BaTm2S4 [Pnma]
functional: HSE06
electronic permittivity: 5.31
refractive index: 2.31
birefringence: 0.052
reflectance below the gap: 0.156
electronic polarisability: 24.2 Å³ per formula unit

Ba2 Hg1 S5 [Pnma, No. 62]
functional: r²SCAN and r²SCAN+rVV10
electronic permittivity: 4.99
ionic permittivity: 3.89
refractive index: 2.23
birefringence: 0.124
reflectance below the gap: 0.145
electronic polarisability: 29.8 Å³ per formula unit

B2 Ba2 Ca1 S6 [C2/m, No. 12]
functional: HSE06
electronic permittivity: 4.38
refractive index: 2.09
birefringence: 0.273
reflectance below the gap: 0.125
electronic polarisability: 33.6 Å³ per formula unit

antifluorite Mg2Ge [Fm-3m]
functional: r2SCAN
electronic permittivity: 13.0
ionic permittivity: 6.60
refractive index: 3.61
birefringence: 0.000
reflectance below the gap: 0.321
electronic polarisability: 12.3 Å³ per formula unit
experimental value: electronic permittivity 13.9, refractive index 3.73

B1 LiH
functional: HSE06+D3
electronic permittivity: 4.13
experimental value: electronic permittivity 3.6 (NaCl type, infrared reflectivity oscillator fit)

orthoferrite SmFeO₃
functional: HSE06
electronic permittivity: 5.07
refractive index: 2.25
birefringence: 0.036
reflectance below the gap: 0.148
electronic polarisability: 8.03 Å³ per formula unit

cubic double perovskite Ba₂ZnWO₆
functional: r2SCAN
electronic permittivity: 4.57
ionic permittivity: 27.4
refractive index: 2.14
birefringence: 0.000
reflectance below the gap: 0.131
electronic polarisability: 17.4 Å³ per formula unit

H13 Li1 Mg4 Ru2 [P6₃/mmc, No. 194]
functional: r2SCAN
remark: has imaginary modes
electronic permittivity: 4.27
refractive index: 2.07
birefringence: 0.120
reflectance below the gap: 0.121
electronic polarisability: 21.5 Å³ per formula unit
highest polar longitudinal frequency: 1998 cm-1

Na2HPO3·5H2O [Pmn21]
functional: r²SCAN and r²SCAN+rVV10
electronic permittivity: 2.14
ionic permittivity: 2.27
refractive index: 1.46
birefringence: 0.017
reflectance below the gap: 0.035
electronic polarisability: 13.3 Å³ per formula unit
experimental value: refractive index 1.443 (at 589 nm, 298 K)

Ba1 Co1 O8 S2 [P1̄, No. 2]
functional: r²SCAN+U and HSE06
electronic permittivity: 2.61
ionic permittivity: 6.20
refractive index: 1.62
birefringence: 0.035
reflectance below the gap: 0.055
electronic polarisability: 14.0 Å³ per formula unit

Mo1 S4 Se4 W3 [P6̄m2, No. 187]
functional: r²SCAN and r²SCAN+rVV10
electronic permittivity: 11.6
ionic permittivity: 0.13
refractive index: 3.40
birefringence: 1.344
reflectance below the gap: 0.298
electronic polarisability: 43.1 Å³ per formula unit

S5 Tl2 [P2₁2₁2₁, No. 19]
functional: HSE06
electronic permittivity: 6.23
refractive index: 2.50
birefringence: 0.105
reflectance below the gap: 0.183
electronic polarisability: 27.3 Å³ per formula unit

Ba1 Cu1 Sc1 Se1 Te2 [Cmcm, No. 63]
functional: r²SCAN and r²SCAN+rVV10
electronic permittivity: 9.22
ionic permittivity: 10.4
refractive index: 3.04
birefringence: 0.277
reflectance below the gap: 0.255
electronic polarisability: 28.3 Å³ per formula unit

B6 Ca1 O18 Sr6 Zr1 [R3̄, No. 148]
functional: HSE06
electronic permittivity: 2.95
refractive index: 1.72
birefringence: 0.025
reflectance below the gap: 0.070
electronic polarisability: 38.4 Å³ per formula unit

Ba1 P2 Si2 [P4₂mc, No. 105]
functional: HSE06
electronic permittivity: 9.14
refractive index: 3.02
birefringence: 0.127
reflectance below the gap: 0.253
electronic polarisability: 20.5 Å³ per formula unit

C2 K1 N5 O2 [P1̄, No. 2]
functional: r2SCAN
electronic permittivity: 2.68
lowest optical vibration at Γ: 45 cm⁻¹
highest vibration at Γ, with the longitudinal shift: 1668 cm⁻¹
mean frequency of the polar vibrations: 96 cm⁻¹